Calculated properties

glassy GeSbTeSe (atomic ratio Ge:Sb:Te:Se = 14:43:17:26) | r2SCAN with HSE06's shift (remark: a learned potential made the glass) | refractive index at 1550 nm: 4.756
alpha-Bi2O3 (P21/c), (010) surface, ending in O over Bi | r2SCAN | calculated gap at face: 2.76 eV
layered lithium cobalt oxide | LAK | elastic constant C33: 235 GPa | elastic constant C44: 58.9 GPa | elastic constant C66: 148 GPa
cubic ordered RbMg<sub>0.5</sub>Cd<sub>0.5</sub>F<sub>3</sub> (Fm-3m, cubic), -2% equibiaxial strain in (001) | r2SCAN (remark: doubtful: two programs disagree under PBEsol) | hole mass (harmonic mean over directions): 6.396 m_e
orthorhombic silicon carbide (SiC) (I2<sub>1</sub>2<sub>1</sub>2<sub>1</sub>, orthorhombic), -1% equibiaxial strain in (001) | r2SCAN | lowest optical phonon at the zone centre (negative if imaginary): 253.2 cm⁻¹
tetragonal Sn<sub>4</sub>GaNi<sub>3</sub>Y<sub>2</sub> (P-4m2, tetragonal) | r2SCAN | calculated band gap with spin-orbit coupling: 0.00 eV
orthorhombic AuPd<sub>5</sub>Y<sub>6</sub> (Immm, orthorhombic) | r2SCAN | plasma frequency: 5.70 eV | rms Fermi velocity: 6.71 ×10⁵ m/s | resistivity times mean free path: 10.6 ×10⁻¹⁶ Ω m² | lowest plasma frequency: 5.50 eV | highest plasma frequency: 5.90 eV | resistivity times mean free path along best axis: 10.0 ×10⁻¹⁶ Ω m²
monoclinic C<sub>6</sub>H<sub>10</sub>Cl<sub>6</sub>N<sub>4</sub>Sn (P2<sub>1</sub>/c, monoclinic) | r2SCAN with spin–orbit coupling | valence spin splitting: 0.00 meV | valence spin splitting coefficient α: 0.00 eV Å | conduction spin splitting: 0.00 meV | conduction spin splitting coefficient α: 0.00 eV Å
tetragonal CuPtYGe<sub>2</sub> (I-4m2, tetragonal) | r2SCAN | resistivity times mean free path along worst axis: 17.2 ×10⁻¹⁶ Ω m²
orthorhombic Sr<sub>3</sub>SiO (Pnma, orthorhombic), temperature: 300, mass of: Si, mass: 72.6 | Boltzmann equation in r2SCAN, with Si's mass set to 72.6 | mean lattice thermal conductivity at 300 K by the Boltzmann equation in r2SCAN, with one element's mass changed: 1.98 W/(m K) | lattice thermal conductivity in its best direction at 300 K by the Boltzmann equation in r2SCAN, with one element's mass changed: 2.06 W/(m K) | lattice thermal conductivity in its worst direction at 300 K by the Boltzmann equation in r2SCAN, with one element's mass changed: 1.86 W/(m K) | ratio of the best direction's lattice thermal conductivity to the worst's at 300 K by the Boltzmann equation in r2SCAN, with one element's mass changed: 1.11 | mean lattice thermal conductivity with one isotope of each element at 300 K by the Boltzmann equation in r2SCAN, with one element's mass changed: 1.99 W/(m K) | mean width of the phonons, as a share of their frequency, at 300 K by the Boltzmann equation in r2SCAN, with one element's mass changed: 2.83 %
orthorhombic Ti<sub>2</sub>CaO<sub>4</sub> (Cmcm, orthorhombic) | PBEsol | density of states within about 0.4 eV of the Fermi level: 0.421 states/eV per atom
monoclinic Bi<sub>2</sub>AsSe (P2/c, monoclinic) | r2SCAN+rVV10 | field gradient Vzz (As): 2.36 ×10²¹ V/m² | field gradient's asymmetry (As): 1 | quadrupole coupling size (As): 17.7 MHz | highest NQR line (As): 10.2 MHz | field gradient Vzz (Se): -4.71 ×10²¹ V/m² | field gradient's asymmetry (Se): 0.67
rhombohedral PuMn<sub>2</sub>CaO<sub>6</sub> (R3, rhombohedral) | HSE06 | calculated gap of one spin: 5.01 eV
monoclinic Ti<sub>2</sub>In<sub>2</sub>O<sub>7</sub> (C2/m, monoclinic) | SevenNet-l3i5 (machine-learned potential) (remark: without LO-TO splitting) | highest zone-center phonon frequency: 835 cm⁻¹
triclinic Al<sub>2</sub>CdB<sub>28</sub> (P1, triclinic) | r2SCAN | formation energy: -0.04 eV per atom
monoclinic ordered KTe<sub>0.5</sub>S<sub>1.5</sub> (P2<sub>1</sub>/c, monoclinic), (011) slab | r2SCAN | surface energy: 0.13 J/m²